Simulation summary

HSE06 gives K6H2ClF3 in Cm an average distance from the K site to its 6 nearest neighbors of 2.826 Å.